DFT results

When YMn2Si2C in P4/mmm is calculated with r²SCAN, the slope of ln(magnetic moment) vs. ln(volume) is 1.87 and the K is 124 GPa. We ran GGA-PBEsol on VAl in Cmmm and found that its aggregate shear-wave velocity VS is 4.221 km s⁻¹ and its θD from the mean sound velocity is 582.4 K. We ran r²SCAN on Y2O2Se in P-3m1 (uniaxial strain ε = -3% along [11-20]) and found that its lowest ω_opt(Γ) (< 0 if imaginary) is 137.7 1/cm, its average κL at 300 K is 16.29 W/m·K, its lattice thermal conductivity perpendicular to the c axis at 300 K is 17.37 W/m·K, its c-axis lattice thermal conductivity at 300 K is 14.13 W/m·K and its isotropic average of the lattice thermal conductivity tensor at 300 K in the absence of isotopic disorder is 17.06 W/m·K. We ran r²SCAN on Y2HfZn6 in P6/mmm and found that its Y 4d contribution to N(EF) in states per eV per Y atom is 0.90, its Hf 5d contribution to N(EF) in states per eV per Hf atom is 1.38 and its Zn 3d contribution to N(EF) in states per eV per Zn atom is 0.015.